Calculated properties

formula; theory; remark; result
ZrYOx glass (Zr:Y = 87:13); r2SCAN+rVV10; a learned potential made the glass; "harmonic cV at 100 K 0.176 J/(g K); harmonic cV at 150 K 0.279 J/(g K); harmonic cV at 200 K 0.359 J/(g K); harmonic cV at 250 K 0.417 J/(g K); harmonic cV at 300 K 0.459 J/(g K); harmonic cV at 400 K 0.511 J/(g K)"
amorphous Al72Si28 oxide; r2SCAN+rVV10; a learned potential made the glass; "harmonic cV at 500 K 1.00 J/(g K); harmonic cV at 600 K 1.06 J/(g K)"
Si₀.₆₄Ge₀.₃₁P₀.₀₅Ox glass; r2SCAN+rVV10; "a learned potential made the glass; the cells have voids"; "harmonic cV at 500 K 0.812 J/(g K); harmonic cV at 600 K 0.862 J/(g K)"
Ge–As–Se glass (23 at.% Ge, 9 at.% As and 68 at.% Se); r2SCAN+rVV10; a learned potential made the glass; "harmonic cV at 500 K 0.316 J/(g K); harmonic cV at 600 K 0.318 J/(g K)"
amorphous Nb35Ti7Te58 oxide; r2SCAN+rVV10; a learned potential made the glass; "harmonic cV at 500 K 0.488 J/(g K); harmonic cV at 600 K 0.504 J/(g K)"
Hf-Al-O-N glass (cation ratio Hf:Al = 88:12, N/(N+O) = 0.41); r2SCAN+rVV10; a learned potential made the glass; "harmonic cV at 100 K 0.112 J/(g K); harmonic cV at 150 K 0.164 J/(g K); harmonic cV at 200 K 0.206 J/(g K); harmonic cV at 250 K 0.238 J/(g K); harmonic cV at 300 K 0.263 J/(g K); harmonic cV at 400 K 0.294 J/(g K)"
Sn₀.₄₉In₀.₃₅Ge₀.₁₆Ox glass; r2SCAN+rVV10; a learned potential made the glass; "harmonic cV at 100 K 0.162 J/(g K); harmonic cV at 150 K 0.241 J/(g K); harmonic cV at 200 K 0.302 J/(g K); harmonic cV at 250 K 0.348 J/(g K); harmonic cV at 300 K 0.383 J/(g K); harmonic cV at 400 K 0.426 J/(g K)"
amorphous Al76Si24 oxynitride with 48% N; r2SCAN+rVV10; a learned potential made the glass; "harmonic cV at 500 K 0.997 J/(g K); harmonic cV at 600 K 1.06 J/(g K)"
amorphous Zr50Te50 oxide; r2SCAN+rVV10; a learned potential made the glass; "harmonic cV at 100 K 0.180 J/(g K); harmonic cV at 150 K 0.264 J/(g K); harmonic cV at 200 K 0.327 J/(g K); harmonic cV at 250 K 0.374 J/(g K); harmonic cV at 300 K 0.408 J/(g K); harmonic cV at 400 K 0.451 J/(g K)"
amorphous Hf82Ta18 oxide; r2SCAN+rVV10; a learned potential made the glass; "harmonic cV at 500 K 0.323 J/(g K); harmonic cV at 600 K 0.334 J/(g K)"
In₀.₇₅Si₀.₁₉Sn₀.₀₆Ox glass; r2SCAN+rVV10; a learned potential made the glass; "harmonic cV at 100 K 0.173 J/(g K); harmonic cV at 150 K 0.252 J/(g K); harmonic cV at 200 K 0.313 J/(g K); harmonic cV at 250 K 0.359 J/(g K); harmonic cV at 300 K 0.393 J/(g K); harmonic cV at 400 K 0.438 J/(g K)"
Ge–Sb–Te glass (19 at.% Ge, 49 at.% Sb and 32 at.% Te); r2SCAN+rVV10; a learned potential made the glass; "harmonic cV at 100 K 0.176 J/(g K); harmonic cV at 150 K 0.197 J/(g K); harmonic cV at 200 K 0.206 J/(g K); harmonic cV at 250 K 0.210 J/(g K); harmonic cV at 300 K 0.212 J/(g K); harmonic cV at 400 K 0.215 J/(g K)"
Ge–Te–Se glass (26 at.% Ge, 67 at.% Te and 7 at.% Se); r2SCAN+rVV10; a learned potential made the glass; "harmonic cV at 500 K 0.224 J/(g K); harmonic cV at 600 K 0.225 J/(g K)"
Ta₀.₅₃Ti₀.₂₈Nb₀.₁₁Si₀.₀₈Ox glass; r2SCAN+rVV10; a learned potential made the glass; "harmonic cV at 100 K 0.153 J/(g K); harmonic cV at 150 K 0.231 J/(g K); harmonic cV at 200 K 0.293 J/(g K); harmonic cV at 250 K 0.340 J/(g K); harmonic cV at 300 K 0.376 J/(g K); harmonic cV at 400 K 0.424 J/(g K)"
amorphous Sb17Te47Se36; r2SCAN+rVV10; a learned potential made the glass; "harmonic cV at 100 K 0.186 J/(g K); harmonic cV at 150 K 0.207 J/(g K); harmonic cV at 200 K 0.216 J/(g K); harmonic cV at 250 K 0.220 J/(g K); harmonic cV at 300 K 0.223 J/(g K); harmonic cV at 400 K 0.225 J/(g K)"
As–Sb–P–Se glass (17 at.% As, 23 at.% Sb, 9 at.% P and 51 at.% Se); r2SCAN+rVV10; a learned potential made the glass; "harmonic cV at 100 K 0.212 J/(g K); harmonic cV at 150 K 0.249 J/(g K); harmonic cV at 200 K 0.267 J/(g K); harmonic cV at 250 K 0.277 J/(g K); harmonic cV at 300 K 0.283 J/(g K); harmonic cV at 400 K 0.289 J/(g K)"
Ge–Te–Se glass (15 at.% Ge, 78 at.% Te and 7 at.% Se); r2SCAN+rVV10; a learned potential made the glass; "harmonic cV at 100 K 0.174 J/(g K); harmonic cV at 150 K 0.194 J/(g K); harmonic cV at 200 K 0.202 J/(g K); harmonic cV at 250 K 0.207 J/(g K); harmonic cV at 300 K 0.209 J/(g K); harmonic cV at 400 K 0.212 J/(g K)"
Si₀.₄₁B₀.₂₃Ca₀.₁₉Al₀.₁₇Ox glass; r2SCAN+rVV10; a learned potential made the glass; "harmonic cV at 100 K 0.294 J/(g K); harmonic cV at 150 K 0.448 J/(g K); harmonic cV at 200 K 0.575 J/(g K); harmonic cV at 250 K 0.681 J/(g K); harmonic cV at 300 K 0.769 J/(g K); harmonic cV at 400 K 0.901 J/(g K)"
Si₃C₂ glass (density 2.644 g/cm³); r2SCAN+rVV10; a learned potential made the glass; "harmonic cV at 500 K 0.964 J/(g K); harmonic cV at 600 K 1.01 J/(g K)"
silicon-carbon glass (59 at.% Si and 41 at.% C, density 2.474 g/cm³); r2SCAN+rVV10; a learned potential made the glass; "harmonic cV at 100 K 0.202 J/(g K); harmonic cV at 150 K 0.379 J/(g K); harmonic cV at 200 K 0.534 J/(g K); harmonic cV at 250 K 0.660 J/(g K); harmonic cV at 300 K 0.758 J/(g K); harmonic cV at 400 K 0.892 J/(g K)"
germanium tellurium oxide glass (Ge/(Ge+Te) = 0.22); r2SCAN+rVV10; a learned potential made the glass; "harmonic cV at 100 K 0.186 J/(g K); harmonic cV at 150 K 0.260 J/(g K); harmonic cV at 200 K 0.315 J/(g K); harmonic cV at 250 K 0.357 J/(g K); harmonic cV at 300 K 0.389 J/(g K); harmonic cV at 400 K 0.430 J/(g K)"
glassy Fe–Ta–B (69 at.% Fe, 5 at.% Ta and 26 at.% B); r²SCAN; a learned potential made the glass; "harmonic cV at 100 K 0.203 J/(g K); harmonic cV at 150 K 0.294 J/(g K); harmonic cV at 200 K 0.352 J/(g K); harmonic cV at 250 K 0.390 J/(g K); harmonic cV at 300 K 0.415 J/(g K); harmonic cV at 400 K 0.444 J/(g K)"
Ga–Si–Se glass (10 at.% Ga, 28 at.% Si and 62 at.% Se); r2SCAN+rVV10; a learned potential made the glass; "harmonic cV at 100 K 0.226 J/(g K); harmonic cV at 150 K 0.282 J/(g K); harmonic cV at 200 K 0.316 J/(g K); harmonic cV at 250 K 0.338 J/(g K); harmonic cV at 300 K 0.352 J/(g K); harmonic cV at 400 K 0.367 J/(g K)"
Ge–As–Te–Se glass (44 at.% Ge, 8 at.% As, 17 at.% Te and 31 at.% Se); r2SCAN+rVV10; a learned potential made the glass; "harmonic cV at 100 K 0.212 J/(g K); harmonic cV at 150 K 0.251 J/(g K); harmonic cV at 200 K 0.268 J/(g K); harmonic cV at 250 K 0.278 J/(g K); harmonic cV at 300 K 0.283 J/(g K); harmonic cV at 400 K 0.289 J/(g K)"
B₀.₇N₀.₃:H glass (30 at.% H, density 2.272 g/cm³); r2SCAN+rVV10; a learned potential made the glass; "harmonic cV at 500 K 1.73 J/(g K); harmonic cV at 600 K 1.94 J/(g K)"
amorphous Ge31Te56Se13; r2SCAN+rVV10; a learned potential made the glass; "harmonic cV at 500 K 0.236 J/(g K); harmonic cV at 600 K 0.237 J/(g K)"
amorphous Ni56Co29Si15; r²SCAN; "a learned potential made the glass; some cells are partly ordered"; "harmonic cV at 500 K 0.445 J/(g K); harmonic cV at 600 K 0.450 J/(g K)"
zinc tin oxide glass (Zn₀.₅₅Sn₀.₄₅O₁.₄₅); r2SCAN+rVV10; a learned potential made the glass; "harmonic cV at 500 K 0.491 J/(g K); harmonic cV at 600 K 0.505 J/(g K)"
amorphous Si54K30B8Na8 oxide; r2SCAN+rVV10; a learned potential made the glass; "harmonic cV at 500 K 0.941 J/(g K); harmonic cV at 600 K 0.991 J/(g K)"
Ge–As–Te glass (27 at.% Ge, 31 at.% As and 42 at.% Te); r2SCAN+rVV10; a learned potential made the glass; "harmonic cV at 100 K 0.191 J/(g K); harmonic cV at 150 K 0.222 J/(g K); harmonic cV at 200 K 0.237 J/(g K); harmonic cV at 250 K 0.244 J/(g K); harmonic cV at 300 K 0.248 J/(g K); harmonic cV at 400 K 0.253 J/(g K)"
amorphous C55B35Si10 at 2.907 g/cm³; r2SCAN+rVV10; a learned potential made the glass; "harmonic cV at 500 K 1.31 J/(g K); harmonic cV at 600 K 1.44 J/(g K)"
Ti₀.₆₆Hf₀.₁₉Y₀.₁₅Ox glass; r2SCAN+rVV10; a learned potential made the glass; "harmonic cV at 500 K 0.588 J/(g K); harmonic cV at 600 K 0.609 J/(g K)"